Computed values

Compound & Symmetry & Method & Result \\
\hline
Zn4Si2O7(OH)2·H2O & Imm2 & DFT-r2SCAN & cell volume V (40 atoms) 459.6 Å³ \\
Nb2MoCN2 & Amm2 & DFT-r2SCAN & unit cell volume 128.4 Å³; number of atoms in the cell 12 \\
Ru3V2O10 & P42/mnm & DFT-r2SCAN & cell volume V 304.5 Å³; number of formula units Z 2 \\
ordered Sr$_{0.5}$Ca$_{1.5}$AuP & Cm, No. 8 & DFT-r2SCAN & cell volume (16 atoms) 450.4 Å³ \\
ordered Al$_{0.5}$Ga$_{0.5}$Te$_{0.5}$Se$_{0.5}$ & P3m1, No. 156 & PBE+D3(BJ) & cell volume (8 atoms) 218.4 Å³ \\
Si4GeC3 & P-43m & DFT-PBE & volume of the unit cell (Z = 1) 102.8 Å³ \\
BiInGa2O6 & R3 & CHGNet 0.3.0 (machine-learned potential) & cell volume (hexagonal axes, 30 atoms) 370.6 Å³ \\
SnSi6C & P3m1 & DFT-r2SCAN & cell volume (8 atoms) 153.9 Å³; volume per atom 19.24 Å³ \\
ordered Cd$_{0.5}$Zn$_{1.5}$NH$_2$F$_3$ & Pmn2$_1$, No. 31 & DFT-HSE06 & volume of the conventional unit cell 400.0 Å³; number of atoms in the cell 32 \\
Nb$_4$C$_3$P & R$\bar{3}$m, No. 166 & r2SCAN+SOC & volume of the unit cell (hexagonal axes) 300.0 Å³; number of atoms in the cell 24; volume per atom 12.50 Å³ \\
AgSbTe & C2/m & HSEsol+SOC & cell volume (Z = 4) 336.6 Å³; volume per atom 28.05 Å³ \\
ScGaAlN$_3$ & I4mm, No. 107 & SevenNet-0 (machine-learned potential) & cell volume V 120.1 Å³; number of atoms in the cell 12 \\
Mg$_2$Pt$_5$AsP & P4mm, No. 99 & DFT-PBEsol & conventional cell volume 142.8 Å³; number of formula units Z 1 \\
SrMg$_2$Sb$_2$ & C2/m, No. 12 & PET-OMAD-S (machine-learned potential) & conventional cell volume 295.2 Å³; number of atoms in the cell 10; volume per atom 29.52 Å³ \\
Rh$_2$AuAl & P4/mmm, No. 123 & WC & conventional cell volume 58.49 Å³; number of atoms in the cell 4 \\
CaAu2Si2 & I4/mmm & r2SCAN+SOC & volume of the conventional unit cell (Z = 2) 187.3 Å³ \\